Simulation summary

monoclinic Na2Mg2Al(PO4)3 in C2, No. 5
functional: HSE
computed band gap: 6.78 eV

La3RhNi2Sn3, (10-10) film, about 13 Å thick (on the ordered crystal's own axes), with Y for the outermost La
functional: HSE
computed band gap: 0.00 eV